indium(III) hydroxide (In(OH)3) (space group R-3) by DFT-PBE => cell volume V (hexagonal axes, 84 atoms) 785.4 Å³, volume per atom 9.350 Å³
SbAlCl6 (space group C2/m) by rev-vdW-DF2 => cell volume V (Z = 4) 934.0 Å³